Simulation summary

We ran r2SCAN on cubic Al2CoNTa3 (Fd-3m) and found that its bulk modulus is 228 GPa.
When hexagonal N3STi4 (P6_3/mmc) is calculated with r2SCAN, the bulk modulus is 241 GPa.
We ran r2SCAN on Mg2AgB3 (P-3m1) and found that its bulk modulus is 119 GPa.
We ran r2SCAN on tetragonal NbPt12Zn3 (P4/mmm) and found that its bulk modulus is 242 GPa.
We ran r2SCAN+rVV10 on monoclinic IrNi3Te8 (C2/m) and found that its bulk modulus is 53 GPa.
We ran r2SCAN on K2SiAs2 (Ibam) and found that its bulk modulus is 24 GPa.
When rhombohedral C2NbTi3 (R-3m) is calculated with r2SCAN, the bulk modulus is 159 GPa.
When tetragonal CuFe2Hf3 (P4/mmm) is calculated with PBEsol, the bulk modulus is 169 GPa.